compound; space group; system; theory; remark; result
Ba2OTe; P4/nmm, #129; -; r2SCAN+rVV10; -; "F_vib(50 K) 24 meV atom⁻¹; F_vib(100 K) 17 meV atom⁻¹; F_vib(200 K) -10 meV atom⁻¹; F_vib(298 K) -48 meV atom⁻¹; F_vib(600 K) -209 meV atom⁻¹; F_vib(1000 K) -481 meV atom⁻¹"
ordered MgSe0.5S0.5; R-3m, #166; vacancy on the Se sublattice (V_Se), growth conditions giving the lowest defect formation energy; r2SCAN with HSE06 band edges; further charges may be stable; formation energy with the Fermi level at midgap 0.21 eV
Al3In2Sb4As; R3m, #160; -; MN15-L; -; hole conductivity effective mass (directional harmonic mean) 0.163 mₑ
AuCu2Cs2Br6; C2/m, #12; -; r2SCAN+rVV10; -; "mean Bader basin volume V_Bader of Cs 38.5 Å3; mean Bader basin volume V_Bader of Cu 15.7 Å3; mean Bader basin volume V_Bader of Au 23.3 Å3; mean Bader basin volume V_Bader of Br 35.2 Å3"
CuAu2; I4/mmm; -; r2SCAN; -; "plasma frequency ωp 8.38 eV; Fermi velocity vF (rms) 12.1 ×10⁵ m/s; electrical resistivity times electron MFP 8.74 ×10⁻¹⁶ Ω m²; smallest intraband plasma frequency 8.23 eV; highest plasma frequency ωp in any direction 8.45 eV; ρλ along the most favorable axis 8.49 ×10⁻¹⁶ Ω m²"
RuCoBa2O6; C2/m, #12; -; r2SCAN+U; -; "electron occupation of the 5p subshell per barium atom 5.9; centroid of the occupied Ba 5p PDOS (E_VBM = 0) -11.22 eV; electron occupation of the 3d subshell per cobalt atom 7.0; centroid of the occupied Co 3d PDOS (E_VBM = 0) -3.68 eV; electron occupation of the 4d subshell per ruthenium atom 5.6; centroid of the occupied Ru 4d PDOS (E_VBM = 0) -4.27 eV"
θ-copper dialuminide; I4/mcm, #140; (101) face, outermost layer Al, subsurface Cu; r2SCAN; -; out-of-plane displacement of outer aluminum atoms (positive away from the slab centre) -0.10 angstrom
RaN2; C2/c, #15; (010)-plane biaxial strain: +0.75%; PBEsol; -; average volume per atom 20 A^3/atom
Ni5Fe2V; Fmm2, #42; -; r2SCAN; -; "electron occupation of the 3d subshell per vanadium atom 3.9; occupied V 3d band centre relative to EF -2.51 eV; electron occupation of the 3d subshell per iron atom 6.6; occupied Fe 3d band centre relative to EF -3.20 eV; electron occupation of the 3d subshell per nickel atom 8.8; occupied Ni 3d band centre relative to EF -2.41 eV"
Ga4AgBa3; Pmmn, #59; -; r2SCAN; -; "ratio of absorption cross-section to particle volume for a small sphere suspended in water at wavelengths of 400 to 700 nm 18 μm²/μm³; ratio of absorption cross-section to particle volume for a small sphere suspended in water at wavelengths of 700 to 1350 nm 5.1 μm²/μm³"
BaLa2ZnS5; I4/mcm; holes; HSE06+SOC; -; "S at carrier concentration 1e+18 cm⁻³ and T = 300 K 508 μV/K; S at carrier concentration 1e+19 cm⁻³ and T = 300 K 313 μV/K; S at carrier concentration 1e+20 cm⁻³ and T = 300 K 148 μV/K; S at carrier concentration 1e+21 cm⁻³ and T = 300 K 46 μV/K"
LiN3H8; C2221, #20; -; r2SCAN+rVV10; -; calculated electronic band gap 3.2 eV
scheelite-type strontium chromate; -; -; r2SCAN; -; "F_vib(50 K) 71 meV atom⁻¹; F_vib(100 K) 69 meV atom⁻¹; F_vib(200 K) 58 meV atom⁻¹; F_vib(298 K) 39 meV atom⁻¹; F_vib(600 K) -55 meV atom⁻¹; F_vib(1000 K) -233 meV atom⁻¹"
LiYAuIn; F-43m; -; WC; doubtful: the gap is so narrow that the bands may be crossed or inverted; calculated lowest direct bandgap 1.046 eV
Mg2K3Cl6F; I4/mmm, #139; -; r2SCAN+rVV10; -; "energy above the convex hull 28 meV atom⁻¹; cohesive energy 3.73 eV per atom; crystallographic density Dx 2.30 g/cm3"
POF; P21, #4; +2.4% uniaxial deformation along [001]; SG4; doubtful; hole conductivity effective mass (directional harmonic mean) 1.302 mₑ
In4BiTe3; I4/mmm, #139; -; r2SCAN+rVV10; -; "modulus of rigidity (G) 22 GPa; elastic modulus (E) 58 GPa"
SnHg2SiAs4; I-4, #82; mobile electrons; r2SCAN+SOC; The undoped crystal's own electrons and holes change the coefficient by 10 μV/K or more up to 10¹⁸ per cm³ at 300 K, up to 10¹⁸ at 600 K and up to 10¹⁹ at 900 K, and the second set's often at heavier doping and lower temperature too. Those values hang on the gap, and on giving electrons and holes the same relaxation time. r2SCAN usually makes a gap too narrow; "S at carrier concentration 1e+18 cm⁻³ and T = 600 K -53 μV/K; S at carrier concentration 1e+19 cm⁻³ and T = 600 K -72 μV/K"
AuRh2Mg3; Cmmm, #65; -; r2SCAN; -; "elastic modulus c44 78.3 GPa; elastic modulus c55 77.4 GPa; elastic modulus c66 54.6 GPa"
P-4m2 AlInAs2(112) [zincblende (110)] on I-42d ZnGeAs2(110), fit 2; -; -; HSE06; not checked against measurements; "valence band offset ΔEv (positive if lower in ZnGeAs2) -0.17 eV; conduction band offset ΔEc (positive if lower in ZnGeAs2) 0.20 eV"
H-type lanthanum disilicate; P-1, #2; vacancy on the O sublattice (V_O), site multiplicity 2, Wyckoff letter i, coordinates 0.06, 0.98, 0.15; r2SCAN with HSE06 band edges; further charges may be stable; "unpaired-electron count n_unp at a net charge of +2 0.00; unpaired-electron count n_unp at a net charge of +1 1; unpaired-electron count n_unp at a net charge of 0 0.00; unpaired-electron count n_unp at a net charge of -1 1; unpaired-electron count n_unp at a net charge of -2 0.00"
Ga4La2Sr; Immm, #71; -; r2SCAN; -; "average Bader charge of Sr 1.36 e; average Bader charge of La 1.28 e; average Bader charge of Ga -0.98 e"
Nb3FeSe8; P-3m1, #164; -; r2SCAN+rVV10; -; "energy gain ΔE of the spin-spiral (SS) state vs. the lowest collinear state 0.0 meV per magnetic atom; spin rotation per unit length along the spiral propagation direction 0 ° per nm; deviation from collinearity of the nearest mutually rotated spins in the spin spiral 0.00 deg"
Ru3CoSc2; R-3m, #166; -; r2SCAN; -; "net magnetization 0.12 T; P(EF) -26 %"